Calculated properties

* WGaAl4 in P6322: phonons alone in r2SCAN, at 300 K mean free path of electrons at 300 K in r2SCAN 23.4 nm
* ordered Ge0.75Si0.25 in P-4m2, +1.5% biaxial strain in the (001) plane: DFT (r2SCAN) volume 22 Å³ per atom
* ordered Sc0.5In0.5N in R-3m: DFT (r2SCAN) bulk modulus 199 GPa
* MnFeF5 in C2/c, transition: Curie: r2SCAN+U fit to orders Curie-Weiss temperature by the fit to orders -440 K
* PClF2 in P21/c: r2SCAN+D4 density 2.17 g/cm³, energy above competing phases 39 meV/atom
* Li2ZnAlSi2 in P-4m2: DFT (r2SCAN) magnetic moment 0.0 μB per atom
* NbSiSe4Br4 in P-1: r2SCAN+rVV10 density 4.17 g/cm³, energy above competing phases 38 meV/atom, cohesive energy 3.56 eV/atom
* TaMoC2 in P-3m1: SevenNet-0 (machine-learned potential) lowest optical phonon at the zone centre (negative if imaginary) 72.58 cm⁻¹
* zircon ErVO4: DFT (r2SCAN) density 6.04 g/cm³, energy above competing phases -160 meV/atom
* TiSi2C3 in I-4m2: DFT (PBEsol) lowest optical phonon at the zone centre (negative if imaginary) 209.2 cm⁻¹, mean lattice thermal conductivity at 300 K 101.7 W/(m K), lattice thermal conductivity across the c axis at 300 K 127.0 W/(m K), mean lattice thermal conductivity at 300 K with a single isotope of each element 112.3 W/(m K)
* Rb3BiBr6 in R3: r2SCAN+rVV10 density 3.85 g/cm³, energy above competing phases 46 meV/atom, cohesive energy 2.92 eV/atom; vs lab value: Rb3BiBr6 (phase not stated): density 4.19 g/cm³ (single crystal)
* Ba2LuNbO6 in P21/c: DFT (r2SCAN) formation energy -3.2 eV per atom